Simulation summary

Calculations on Zr$_{12}$Al$_3$Sb [Pmmm] with r2SCAN meta-GGA yield a density of states at the Fermi energy including spin-orbit interaction of 0.96 per eV per atom. Calculations on CaCo4Ge6 [I-42m] with r2SCAN meta-GGA yield a DOS at the Fermi level of 0.33 per eV per atom.